Computed values

orthorhombic AsBi₂Rh₃ (#36) by r2SCAN => Bader partial charge averaged over Rh sites -0.32 e, Bader partial charge averaged over Bi sites 0.47 e, Bader partial charge averaged over As sites 0.04 e
tetragonal CuPt₁₄Ti (#123) by r2SCAN => resistivity–mean free path product along the worst axis 9.34 ×10⁻¹⁶ Ω m²